First-principles data

iridarsenite (IrAs2)
functional: r²SCAN0
cell volume (12 atoms): 206.0 Å³

Zr3V2Zn (#123)
functional: BEEF-vdW
remark: not the ground state; doubtful
cell volume V: 111.1 Å³
number of atoms in the cell: 6

Bi3CuO6 (#36)
functional: DFT-r2SCAN
cell volume: 581.2 Å³
number of atoms in the cell: 40

NiAuTe (#11)
functional: r²SCAN+rVV10
cell volume: 1427 Å³
number of formula units Z: 24

ordered Cd0.25Zn0.75S (#6)
functional: Stillinger-Weber (force field)
conventional cell volume: 168.2 Å³
number of atoms in the cell: 8

ordered Hg0.25Mg0.75S0.75Te0.25 (#160)
functional: DFT-r2SCAN
unit cell volume (hexagonal axes): 615.8 Å³
number of atoms in the cell: 24

Pt3Cu (#194)
functional: DFT (LDA)
volume of the conventional unit cell (Z = 2): 112.1 Å³

zinc-blende BP (F-43m)
functional: PBE+D4
conventional cell volume (8 atoms): 91.12 Å³